DFT results

| formula | symmetry | case | theory | remark | result |
|---|---|---|---|---|---|
| LaMn2Al9 | P6/mmm | - | r2SCAN | - | ρλ figure of merit along the worst transport axis 47.2 ×10⁻¹⁶ Ω m² |
| Pr₅Si₂O₈(SeO₃)₃F | #2 | Cl atom occupying an O lattice site (Cl_O), atomic position 2i: 0.36, 0.67, 0.09 | HSE06 | 4f levels left out | (+/0) level relative to the valence band maximum 2.24 eV; (+/0) level's depth below the conduction band minimum 3.34 eV; (0/−) level relative to the valence band maximum 2.94 eV; (0/−) level's depth below the conduction band minimum 2.64 eV |
| Ag2BiSbSe4 | Imma | Ag vacancy, site 4a at 0 0 0 | HSE06 | - | (0/−) level relative to the valence band maximum 0.00 eV; (0/−) level's depth below the conduction band minimum 0.66 eV |
| perovskite YGaO₃ | - | Zr atom occupying an Y lattice site (Zr_Y), in the growth limit that most favours this defect | r²SCAN with HSE06 band edges | further charges may be stable | defect formation energy with E_F halfway between the VBM and CBM 0.14 eV |
| ZnCo2SbO6 | P1 | - | r²SCAN+U | - | B/G 3.01; longitudinal elastic wave velocity (v_l) 6.24 km s⁻¹; S-wave velocity V_S 2.99 km s⁻¹; average elastic wave velocity v_m 3.37 km s⁻¹; θ_Debye 456 K; minimum phonon thermal conductivity 1.4 W m-1 K-1 |
| ZnTlAlSeTe3 | P1 | - | PBEsol | - | cell volume per atom 30.1 Å^3/atom |
| YSbO4 | I41/a | - | r2SCAN | - | Y-site V_zz -0.22 ×10²¹ V/m²; η of the EFG at Y 0.00; Sb-site V_zz 8.97 ×10²¹ V/m²; η of the EFG at Sb 0.00; Sb NQCC (absolute value) 118 MHz; highest Sb NQR frequency 35.3 MHz |
| Cd₂Hg₃ZnS₆ | #8 | - | PBEsol | doubtful: the gap is so narrow that the bands may be inverted | electron band mass 0.05 m_e |
| Ti6Co2AuC6 | Cmme | double counting: fixed, bands: pbesol, kelvin: 600 | PBEsol+DMFT at 600 K with a fixed double counting | - | magnetic-ion PDOS normalized to the total DOS at the poorer DMFT gap edge (0 when the gap is absent or determined by a wide band) 0.00 % |
| BaGdNiFeO₅ | #99 | - | r²SCAN+U | - | electron DOS effective mass 1.0 m_e; effective density of states at the conduction band edge at 300 K 2.7e+19 cm^-3; energy offset of the next same-spin conduction band 0.46 eV; effective mass of holes 1.1 m_e; hole DOS mass m_dh 2.8 m_e; N_v at 300 K 1.2e+20 cm^-3 |
| Ca₂HfH₈ | #44 | - | r2SCAN | - | Bader partial charge averaged over Ca sites 1.49 e; Bader partial charge averaged over Hf sites 2.05 e; Bader partial charge averaged over H sites -0.63 e |
| NiGe₂O₆(100) slab | #62 | NM calculation | r2SCAN | - | surface energy σ 1.08 J m⁻² |